When SrAg2GeTe4 (space group I222) is calculated with r²SCAN+rVV10, the solar absorptivity of the opaque material is 68 %, the fraction of daylight transmitted by a 10-nm-thick film is 40 %, the bandwidth of hyperbolic dispersion is 0.00 eV and the mean imaginary part of the interband dielectric function from 800 to 2500 nm is 1.7.

We ran r²SCAN+rVV10 on C14H18Cu2N2O14 (space group P-1) and found that its C44 is 18.6 GPa, its C55 is 27.3 GPa, its C66 is 28.7 GPa, its C14 is 16.4 GPa, its C15 is 16.5 GPa and its C16 is 21.8 GPa.

We ran r²SCAN+rVV10 on tetragonal Sr2Nb5O9(001) on orthorhombic SiB3(010) and found that its shortest interfacial contact distance is 1.73 Å and its interface dipole Δ is -3.43 eV.

When Ba2AlO3Br (space group P4/nmm) is calculated with DD-RSH-CAM, the calculated lowest direct band-gap energy E_dir is 6.067 eV.